DFT results

According to PBEsol+DMFT, Ti3Fe2Zn (P4/mmm) has an electronic heat capacity coefficient γ of 7.182 mJ/(mol K²).

According to PET-MAD, harmonic, at constant volume, on a structure that the potential relaxed and DFT didn't, Ru6Si (Cmcm) has a harmonic heat capacity at 298 K by a learned potential of 161.0 J/(mol K).

According to r2SCAN+U, Ba2BiFeO6 (Fm-3m) has an isochoric heat capacity (50 K) of 46 J/(mol K), an isochoric heat capacity (100 K) of 112 J/(mol K), an isochoric heat capacity (200 K) of 184 J/(mol K), an isochoric heat capacity (298 K) of 213 J/(mol K), an isochoric heat capacity (600 K) of 239 J/(mol K) and an isochoric heat capacity (1000 K) of 246 J/(mol K).

According to DFT (r2SCAN), Pt5Ag2Zn (I4/mmm) has an energy above hull of 42 meV/atom, a cohesive energy of 4.63 eV/atom, a states at Fermi level of 0.80 per eV per atom, an unenhanced Sommerfeld coefficient of 15.12 mJ/(mol K²), a density of 16.86 g/cm³ and a formation energy with spin-orbit coupling of -0.161 eV/atom.

According to PBEsol+DMFT, Ta3Nb2Fe (Cmmm) has an electronic heat capacity coefficient γ of 15.972 mJ/(mol K²).

At the r2SCAN+rVV10 level, VSeS (R-3m) shows an energy above hull of 43 meV/atom, a cohesive energy of 4.51 eV/atom, a states at Fermi level of 0.32 per eV per atom, an unenhanced Sommerfeld coefficient of 2.28 mJ/(mol K²) and a density of 4.65 g/cm³.

According to DFT (r2SCAN), Li4ZnF7 (Cm) has an energy above hull of 77 meV/atom, a cohesive energy of 3.85 eV/atom, a states at Fermi level of 0.22 per eV per atom, an unenhanced Sommerfeld coefficient of 6.1 mJ/(mol K²) and a density of 3.15 g/cm³.

According to DFT (r2SCAN), Y2Pd3ZnSn4 (P-4m2) has an energy above hull of 55 meV/atom, a cohesive energy of 4.17 eV/atom, a states at Fermi level of 0.38 per eV per atom, an unenhanced Sommerfeld coefficient of 9.0 mJ/(mol K²), a density of 8.02 g/cm³ and a formation energy with spin-orbit coupling of -0.662 eV/atom.

According to PBEsol+DMFT, YNi2 (Fd-3m) has an electronic heat capacity coefficient γ of 3.255 mJ/(mol K²).

According to DFT (r2SCAN), Sc5Ir3 (C2/m) has an energy above hull of 29 meV/atom, a cohesive energy of 6.08 eV/atom, a states at Fermi level of 0.66 per eV per atom, an unenhanced Sommerfeld coefficient of 12.48 mJ/(mol K²), a density of 8.63 g/cm³ and a formation energy with spin-orbit coupling of -0.881 eV/atom.

At the PBEsol+DMFT level, TaVTi4Ga2 (I4/mmm) (-2% biaxial strain in the (001) plane) shows an electronic heat capacity coefficient γ of 55.536 mJ/(mol K²).

At the DFT (r2SCAN) level, Zr2S (P6_3/mmc) shows an energy above hull of 21 meV/atom, a cohesive energy of 6.01 eV/atom, a states at Fermi level of 0.36 per eV per atom, an unenhanced Sommerfeld coefficient of 2.58 mJ/(mol K²) and a density of 5.81 g/cm³.